Simulation summary

[r²SCAN+rVV10] Hf₂SbTe₂ (No. 166): energy above the convex hull = 68 meV per atom, atomisation energy per atom = 5.02 eV atom⁻¹, density of states at the Fermi energy = 0.34 per eV per atom, band value of the electronic specific heat coefficient = 3.95 mJ/(mol K²), D_calc = 8.67 g/cm3, formation enthalpy with spin-orbit coupling = -0.778 eV atom⁻¹
[r2SCAN] Ce₂Os₂Si₂C (No. 12): energy above the convex hull = 0.0 meV per atom, atomisation energy per atom = 6.61 eV atom⁻¹, density of states at the Fermi energy = 0.41 per eV per atom, band value of the electronic specific heat coefficient = 6.79 mJ/(mol K²), D_calc = 9.57 g/cm3, formation enthalpy with spin-orbit coupling = -0.733 eV atom⁻¹
[r²SCAN+rVV10] Ag₂BeSnSe₄ (No. 121): C_V at 50 K = 80.0 J/(mol K), C_V at 100 K = 132.8 J/(mol K), C_V at 200 K = 172.8 J/(mol K), C_V at 298 K = 185.6 J/(mol K), C_V at 600 K = 196.0 J/(mol K), C_V at 1000 K = 198.4 J/(mol K)
[r2SCAN] OsSbS (No. 14): lowest optical phonon frequency at Γ (imaginary shown as negative) = 109.4 cm⁻¹, directionally averaged linear coefficient of thermal expansion (CTE) at 300 K = 5.856 ×10⁻⁶ K⁻¹, Grüneisen coefficient at a temperature of 300 K = 1.427, C_p(300 K) = 67.53 J/(mol K), entropy (298.15 K) = 80.46 J/(mol K)
[r²SCAN+rVV10] Cs₃Sr₂CeSe₆ (No. 12): energy above the convex hull = 96 meV per atom, atomisation energy per atom = 4.00 eV atom⁻¹, density of states at the Fermi energy = 0.87 per eV per atom, band value of the electronic specific heat coefficient = 24.5 mJ/(mol K²), D_calc = 4.62 g/cm3
[r²SCAN+rVV10] Sc₃In₃ZrSe₈ (No. 166): vib. entropy (50 K) = 100 J/(mol K), vib. entropy (100 K) = 250 J/(mol K), vib. entropy (200 K) = 468 J/(mol K), vib. entropy (298 K) = 609 J/(mol K), vib. entropy (600 K) = 864 J/(mol K), vib. entropy (1000 K) = 1054 J/(mol K)
[r2SCAN] MgZr3N (Pm-3m): C_V at 50 K = 25.0 J/(mol K), C_V at 100 K = 62.5 J/(mol K), C_V at 200 K = 96.5 J/(mol K), C_V at 298 K = 109.5 J/(mol K), C_V at 600 K = 120.5 J/(mol K), C_V at 1000 K = 123.0 J/(mol K)
[PBEsol+DMFT] TiV2CrC4 (R3m), on the lattice of ZrV2CrC4: γ = 16.584 mJ/(mol K²)
[PBEsol+DMFT] Ti₆HfAl (No. 187): γ = 21.272 mJ/(mol K²)
[r2SCAN] La₂Ir₄Sb₃As (No. 115): energy above the convex hull = 42 meV per atom, atomisation energy per atom = 5.46 eV atom⁻¹, density of states at the Fermi energy = 0.52 per eV per atom, band value of the electronic specific heat coefficient = 12.4 mJ/(mol K²), D_calc = 11.71 g/cm3, formation enthalpy with spin-orbit coupling = -0.759 eV atom⁻¹
[r2SCAN] Zr₅PdIn₄ (No. 123): energy above the convex hull = 30 meV per atom, atomisation energy per atom = 4.68 eV atom⁻¹, density of states at the Fermi energy = 0.60 per eV per atom, band value of the electronic specific heat coefficient = 14.2 mJ/(mol K²), D_calc = 8.01 g/cm3
[PBEsol+DMFT] NbW2Ge2Si4 (Fmm2): γ = 6.264 mJ/(mol K²)